A15 Cr3Ga by revPBE -> magnetic moment per formula unit 0.00 μB